Computed values

Compound  Space group  System  Method  γ (r2SCAN, with SOC correction if any) [mJ/(mol K²)]
Ti3NbN4  R3m, No. 160  -  r²SCAN with the coupling to phonons  11.07
SrSi6  Cmcm, No. 63  -  r²SCAN with the coupling to phonons  6.25
Cs2Ag  P21/m, No. 11  spin-orbit: if heavy  r²SCAN with the coupling to phonons  4.62